First-principles data

Rb3NaCu2F9 (P-3m1) / r²SCAN / V/N: 14.1 A^3/atom